First-principles data

With r²SCAN, we obtain for orthorhombic magnesium lead sulfide (MgPb2S3) [#71] a unit cell volume (12 atoms) of 284.8 Å³ and a volume per atom of 23.73 Å³.

Calculations on Na2AlH5 [P4/mmm] with HSE yield a unit cell volume of 97.24 Å³ and a number of formula units Z of 1.

With MACE-MPA-0 (machine-learned potential), we obtain for hexagonal CdAg6Al intermetallic [#187] a unit cell volume of 143.7 Å³ and a number of formula units Z of 1.

With r²SCAN, we obtain for Fe3Co [Cmcm] a unit cell volume (16 atoms) of 183.2 Å³ and a volume per atom of 11.45 Å³.

Calculations on rhombohedral hafnium thallium carbide (Hf5Tl2C3) [#166] with r²SCAN yield a unit cell volume (hexagonal axes) of 500.7 Å³ and a number of atoms in the cell of 30.

Calculations on Zn2Ge2P3Bi [C2] with DFT-LDA yield a unit cell volume of 343.0 Å³, a number of formula units Z of 2 and a volume per atom of 21.44 Å³.

With EAM (force field), we obtain for TaCoCu [Cmcm] a unit cell volume of 315.7 Å³ and a number of formula units Z of 8.

With r²SCAN, we obtain for orthorhombic NbIrSn intermetallic [#62] a unit cell volume of 224.4 Å³, a number of atoms in the cell of 12 and a volume per atom of 18.70 Å³.

Calculations on cubic WAl2 intermetallic [#225] with GGA-PBE yield a unit cell volume (Z = 4) of 227.8 Å³.

Calculations on Li2CdSiSeSTe2 [Cm] with r²SCAN yield a unit cell volume of 418.3 Å³ and a number of atoms in the cell of 16.

Calculations on tetragonal scandium tantalum oxide (ScTaO4) [#115] with GGA-PBEsol yield a unit cell volume of 62.53 Å³ and a number of formula units Z of 1.

With r²SCAN, we obtain for rhombohedral Zr6Al2BC [#166] a unit cell volume (hexagonal axes, Z = 6) of 1141 Å³.

With GGA-PBEsol, we obtain for rhombohedral indium gallium nitride (InGa6N7) [#160] a unit cell volume (hexagonal axes) of 501.2 Å³ and a number of formula units Z of 3.

Calculations on rhombohedral ordered Ge1.5Si1.5N4 [#146] with GGA-PBE yield a unit cell volume (hexagonal axes) of 448.1 Å³ and a number of atoms in the cell of 42.

Calculations on monoclinic barium calcium manganese fluoride (Ba3CaMn4F16) [#8] with PBE+U yield a unit cell volume of 777.1 Å³ and a number of formula units Z of 2.

With r2SCAN+rVV10, we obtain for monoclinic Ni(OH)2 [#8] a unit cell volume (20 atoms) of 146.4 Å³ and a volume per atom of 7.320 Å³.

With BEEF-vdW, we obtain for monoclinic ordered Zn0.5Hg0.5S0.25Te0.75 [#8] a unit cell volume (16 atoms) of 503.4 Å³ and a volume per atom of 31.46 Å³.

With r²SCAN, we obtain for monoclinic fergusonite LuNbO4 a unit cell volume of 284.6 Å³ and a number of atoms in the cell of 24.

Calculations on monoclinic P2AsSe2 [#12] with r2SCAN+D3(BJ) yield a unit cell volume (20 atoms) of 435.1 Å³.

Calculations on orthorhombic LiHS [#40] with HSE yield a unit cell volume of 189.5 Å³ and a number of formula units Z of 4.

With rVV10, we obtain for BaRh2Sb2 [I4/mmm] a unit cell volume of 257.8 Å³ and a number of formula units Z of 2.

With r²SCAN, we obtain for Zr3MoN5 [Cmcm] a unit cell volume (Z = 4) of 424.1 Å³.

With r2SCAN+U, we obtain for orthorhombic strontium ytterbium manganese oxide (Sr3YbMn2O8) [#38] a unit cell volume of 355.3 Å³ and a number of atoms in the cell of 28.

With MACE-MPA-0 (machine-learned potential), we obtain for tetragonal AgIn3N2Se2 [#115] a unit cell volume of 173.0 Å³ and a number of atoms in the cell of 8.

Calculations on tetragonal Zr2AgAl intermetallic [#123] with GGA-PBEsol yield a unit cell volume of 75.25 Å³ and a number of formula units Z of 1.

Calculations on orthorhombic Ir8FeCo intermetallic [#65] with GGA-PBEsol yield a unit cell volume (Z = 2) of 268.1 Å³ and a volume per atom of 13.40 Å³.

Calculations on trigonal Y3AuAg2 intermetallic [#164] with LAK yield a unit cell volume of 149.1 Å³ and a number of atoms in the cell of 6.

Calculations on Hg3Te2Cl2 [I213] with HSE yield a unit cell volume of 879.4 Å³, a number of formula units Z of 4 and a volume per atom of 31.41 Å³.

Calculations on Sc3As2S [Immm] with PET-MAD-S 1.6 (machine-learned potential) yield a unit cell volume of 235.3 Å³ and a number of formula units Z of 2.

Calculations on Ge2Sc2S2Te3 [Cm] with PET-OMat-S (machine-learned potential) yield a unit cell volume (Z = 2) of 477.1 Å³.

Calculations on monoclinic indium gallium nitride (InGa3N4) [#6] with GGA-PBE yield a unit cell volume of 102.1 Å³, a number of formula units Z of 1 and a volume per atom of 12.77 Å³.

With SevenNet-0 (machine-learned potential), we obtain for rhombohedral ordered Zr0.75Ti0.25S2 [#166] a unit cell volume (hexagonal axes, 36 atoms) of 823.1 Å³.